Simulation summary

[AM05] PtPdSi2 in P21/m, No. 11, +1.2% biaxial strain in the (010) plane: electronic density of states near the Fermi level (within about 0.2 eV) = 0.258 states/eV per atom
[optB86b-vdW] Pt7Ni2 in P-31m: electronic density of states near the Fermi level (within about 0.2 eV) = 1.639 states/eV per atom, spin polarisation near the Fermi level = -40.26 %, largest on-site spin moment = 0.856 Bohr magnetons
[HSE06] (11-20)-oriented Ba8Sr6Ir surface in R-3, No. 148, 11.4 Å film: electronic density of states near the Fermi level (within about 0.2 eV) = 0.970 states/eV per atom
[PBEsol] CaRhFeAsP in Imm2, No. 44 (remark: doubtful: it relaxed to a cell whose proportions differ from the given one's by over 8%): electronic density of states near the Fermi level (within about 0.2 eV) = 0.485 states/eV per atom
[HSE06] titanium monocarbide in P-6m2, No. 187: electronic density of states near the Fermi level (within about 0.2 eV) = 0.111 states/eV per atom
[LDA] TaAu in P4/mmm, No. 123: electronic density of states near the Fermi level (within about 0.2 eV) = 0.663 states/eV per atom, average Fermi velocity = 6.295 10⁵ m/s
[SG4] Ca2CdAl7 in P4mm: electronic density of states near the Fermi level (within about 0.2 eV) = 0.218 states/eV per atom
[r2SCAN] LaAu2Al in R-3m, No. 166: electronic density of states near the Fermi level (within about 0.2 eV) = 0.714 states/eV per atom, average Fermi velocity = 4.918 10⁵ m/s
[HISS] OsGa in Pm-3m, No. 221: electronic density of states near the Fermi level (within about 0.2 eV) = 0.592 states/eV per atom, average Fermi velocity = 7.391 10⁵ m/s
[PBEsol] BaSrIn in F-43m, No. 216: electronic density of states near the Fermi level (within about 0.2 eV) = 1.255 states/eV per atom, average Fermi velocity = 2.330 10⁵ m/s, Voigt–Reuss–Hill shear modulus = 9.46 GPa, Young's modulus (Voigt–Reuss–Hill average) = 24.42 GPa, elastic tensor component C11 = 37.60 GPa, elastic tensor component C12 = 10.39 GPa
[LDA] C15 CaAl2: electronic density of states near the Fermi level (within about 0.2 eV) = 0.478 states/eV per atom
[v2-sregTM] Mn2Al3Ga3 in C222, No. 21: electronic density of states near the Fermi level (within about 0.2 eV) = 0.300 states/eV per atom, spin polarisation near the Fermi level = 50.83 %, largest on-site spin moment = 1.950 Bohr magnetons
[optB86b-vdW] Co3PtGeSi3 in R3, No. 146: electronic density of states near the Fermi level (within about 0.2 eV) = 0.454 states/eV per atom
[WC] Co5Ni3 in Cmmm, No. 65, +2.25% uniaxial strain along [100]: electronic density of states near the Fermi level (within about 0.2 eV) = 1.103 states/eV per atom, spin polarisation near the Fermi level = -72.91 %, largest on-site spin moment = 1.731 Bohr magnetons
[PBEsol] (001)-oriented NiCuTe surface in P4/nmm, No. 129, 17.3 Å film: electronic density of states near the Fermi level (within about 0.2 eV) = 0.565 states/eV per atom
[PBEsol] Ni3Pd2Al in C2/m, No. 12: electronic density of states near the Fermi level (within about 0.2 eV) = 1.107 states/eV per atom
[LDA] WGa2 in Cmcm, on the lattice of WAl2: electronic density of states near the Fermi level (within about 0.2 eV) = 0.262 states/eV per atom
[r2SCAN+SOC] (110)-oriented Sc4RhPd3 surface in P4/mmm, No. 123, 11.3 Å film (remark: doubtful): electronic density of states near the Fermi level (within about 0.2 eV) = 0.597 states/eV per atom
[r2SCAN] Cr6GaGe in Pm-3, No. 200, +2.4% biaxial strain in the (001) plane, other dimensions held: electronic density of states near the Fermi level (within about 0.2 eV) = 0.785 states/eV per atom, E(ε) − E(0) = 23.27 meV/atom, mean biaxial stress (tension positive) = 12.46 GPa
[PBEsol] Na2TcF6 in P-3m1 (remark: doubtful: the average over energy may be far from the value at the Fermi level itself, and can even change the other way): electronic density of states near the Fermi level (within about 0.2 eV) = 1.600 states/eV per atom
[rVV10] Ta2CrS6 in C2/m, No. 12: electronic density of states near the Fermi level (within about 0.2 eV) = 0.322 states/eV per atom, spin polarisation near the Fermi level = -54.11 %, Voigt–Reuss–Hill shear modulus = 21.71 GPa, Young's modulus (Voigt–Reuss–Hill average) = 55.63 GPa, largest on-site spin moment = 2.369 Bohr magnetons, Poisson's ratio (Voigt–Reuss–Hill average) = 0.281
[LAK] Pb3GeO in Pm-3m, No. 221 (remark: doubtful): electronic density of states near the Fermi level (within about 0.2 eV) = 0.232 states/eV per atom
[r2SCAN] BaFe2PAs in I4mm, -0.75% uniaxial strain along [100]: electronic density of states near the Fermi level (within about 0.2 eV) = 0.557 states/eV per atom, E(ε) − E(0) = 0.469 meV/atom, applied uniaxial stress (σ > 0 for tension) = -1.101 GPa
[r2SCAN+rVV10] (100)-oriented ZrCoGe surface in P4/nmm, No. 129, 13.3 Å film: electronic density of states near the Fermi level (within about 0.2 eV) = 0.686 states/eV per atom